| formula | space group | case | functional | remark | result |
|---|---|---|---|---|---|
| MgPd2PtO6 | Cmmm | - | r2SCAN meta-GGA | - | volume per atom 11.1 Å3/atom |
| OsSi15C16 | Cm | - | r2SCAN meta-GGA | - | B0 226 GPa |
| hexagonal lithium tetrahydroborate | - | - | r2SCAN meta-GGA | - | volume per atom 9.1 Å3/atom |
| La4AlSbSeS | P-1 | - | vdW-DF2 | doubtful: it includes the strain energy of another functional's geometry | formation enthalpy -1.41 eV/atom |
| monoclinic Mg2CdO3 | C2/c | - | DFT (PBEsol) | - | lowest ω_opt(Γ) (< 0 if imaginary) 129.8 cm^-1; direction-averaged lattice contribution to the thermal conductivity at 300 K 5.064 W/(m·K); average lattice thermal conductivity of the isotopically pure crystal at 300 K 5.109 W/(m·K) |
| monoclinic LiFeGe2O6 | C2/c | - | r2SCAN+U and HSE06 | - | strongest infrared line wavenumber 689 cm^-1; integrated intensity of the strongest infrared absorption band 1280 km/mol; total IR intensity 7153 km/mol; maximum polar-mode LO frequency ωLO 909 cm^-1 |
| wurtzite-derived cadmium germanium nitride | - | - | HSE06 hybrid DFT | - | net magnetic moment μ 0.00 Bohr magnetons per atom |
| monoclinic C18H8Mn2O6 | P21/c | - | r2SCAN+rVV10 | - | volume per atom 11.6 Å3/atom |
| cubic TaMnCoRu | F-43m | - | r2SCAN meta-GGA | - | interband imaginary permittivity ε″ at 0.5 eV 56; interband imaginary permittivity ε″ at 0.75 eV 36; interband imaginary permittivity ε″ at 1 eV 31; interband imaginary permittivity ε″ at 1.25 eV 21; interband imaginary permittivity ε″ at 1.5 eV 22; interband imaginary permittivity ε″ at 2 eV 28 |
| Li2SiF6 | P42/mnm | - | r2SCAN meta-GGA | - | shortest Si–F distance 1.69 Å; shortest Li–F distance 1.99 Å |
| tetragonal Fe2AlO4 | I-4m2 | - | r2SCAN+U | - | E above hull 63 meV atom⁻¹; mass density 4.72 g/cm3 |
| tetragonal FeNiRh4Al2 | P4/mmm | - | r2SCAN meta-GGA | - | electric field gradient (EFG) Vzz at iron nuclei -0.49 ×10²¹ V/m²; (Vxx − Vyy)/Vzz at the Fe site 0.00; electric field gradient (EFG) Vzz at nickel nuclei -6.94 ×10²¹ V/m²; (Vxx − Vyy)/Vzz at the Ni site 0.00; magnitude of e²qQ/h at the Ni site 27.2 MHz; highest Ni NQR frequency 13.6 MHz |
| orthorhombic CsCuPuS3 | Cmcm | - | r2SCAN+rVV10 | - | electric field gradient (EFG) Vzz at cesium nuclei 7.09 ×10²¹ V/m²; (Vxx − Vyy)/Vzz at the Cs site 0.72; magnitude of e²qQ/h at the Cs site 0.588 MHz; highest Cs NQR frequency 0.119 MHz; electric field gradient (EFG) Vzz at copper nuclei -0.51 ×10²¹ V/m²; (Vxx − Vyy)/Vzz at the Cu site 0.55 |
| hexagonal Sc3Co2RuSn3 | P-62m | - | r2SCAN meta-GGA | - | avg. Bader charge (Sc) 1.50 e; avg. Bader charge (Co) -1.03 e; avg. Bader charge (Ru) -1.09 e; avg. Bader charge (Sn) -0.45 e |
| Mg0.75Cr0.25O | Fm-3m | randomly substituted solid solution | r2SCAN meta-GGA | The cell didn't keep the structure that is given, since it was strained by 5%, so its values are those of a distorted form | avg. interatomic distance for bonded Mg–O pairs 2.12 Å; avg. interatomic distance for bonded Cr–O pairs 2.18 Å |
| amorphous Ga–Se (21 at.% Ga and 79 at.% Se) | - | - | r2SCAN+rVV10 | a learned potential made the glass; this method failed its lab check; its conductivities tend to be low | κAF(100 K) 0.139 W/(m·K); κAF(150 K) 0.147 W/(m·K); κAF(200 K) 0.151 W/(m·K); κAF(250 K) 0.152 W/(m·K); κAF(400 K) 0.154 W/(m·K); κAF(500 K) 0.155 W/(m·K) |
| monoclinic Tl2Sc2SnSe6 | C2/m | - | r2SCAN+rVV10 | - | occupation n_5p per Sn atom 2.0; occupation n_4p per Se atom 4.6; occupied Se 4p band centre relative to the VBM -2.46 eV |
| tetragonal MgHgTe2 | P-4m2 | - | r2SCAN meta-GGA | - | computed bandgap 1.00 eV |
| stannite-type Cu2CdSnTe4 | - | missing Cd atom | r2SCAN+rVV10 with HSE06 band edges | further charges may be stable | transition level ε(0/-) measured from the VBM 0.04 eV; transition level ε(0/-) measured down from the CBM 0.67 eV; transition level ε(-/2-) measured from the VBM 0.14 eV; transition level ε(-/2-) measured down from the CBM 0.57 eV |
| monoclinic KNaCe2Se4 | P2/m | - | r2SCAN+rVV10 | - | occupation n_3p per K atom 6.0; occupied K 3p band centre relative to the VBM -14.16 eV; occupation n_5d per Ce atom 1.7; occupation n_4f per Ce atom 1.2; occupied Ce 4f band centre relative to the VBM -0.35 eV; occupation n_4p per Se atom 4.8 |
| AgCdInS3 | Cm | - | r2SCAN+rVV10 shifted to the HSE06 gap | - | refractive index nb at 589 nm 2.45; index of refraction at 589 nm along a principal axis tilted 9° from a 2.64; 589 nm index of refraction with vibration direction nearly normal to (001) 2.69 |
| tetragonal VFe6Al | P4/mmm | - | r2SCAN with spin–orbit coupling | - | MCA constant 0.36 MJ/m³; E_MAE 0.031 meV per magnetic atom; μ₀H_K 0.58 T; magnetic hardness parameter κ 0.43; theoretical maximum energy product 446 kJ/m³; spin-only saturation magnetization μ₀M_s 1.55 T |
| IrPtGeSi | Pmc21 | - | r2SCAN meta-GGA | - | volume per atom 15.3 Å3/atom |
| Y16Mg3Rh4Al | R3m | - | r2SCAN meta-GGA | - | number of electrons outside the atoms per formula unit 0.38 |